DFT results

Calculations on Pb2K (space group Fd-3m) with r²SCAN yield a cell volume V (Z = 8) of 856.0 Å³ and a volume per atom of 35.66 Å³.

With r²SCAN, we obtain for ThPSe (space group P4/nmm) a cell volume V (Z = 2) of 140.8 Å³.

With r2SCAN+U, we obtain for TiCaP2O6 (space group P-3m1) a cell volume V of 145.5 Å³ and a number of formula units Z of 1.

Calculations on Sc11Pd4Al9 (space group Cmmm) with r²SCAN yield a cell volume V (Z = 2) of 907.7 Å³ and a volume per atom of 18.91 Å³.

Calculations on Cu2SiS3 (space group Imm2) with HSE yield a cell volume V (Z = 2) of 213.7 Å³.

Calculations on Hf5Bi4 (space group I4/m) with GGA-PBEsol yield a cell volume V (18 atoms) of 451.3 Å³ and a volume per atom of 25.07 Å³.

Calculations on Hg5ZnTe6 (space group P31m) with PET-OMAD-S (machine-learned potential) yield a cell volume V (Z = 1) of 400.7 Å³.

Calculations on Nb2ScLaO8 (space group C2) with GGA-PBE yield a cell volume V of 304.5 Å³ and a number of atoms in the cell of 24.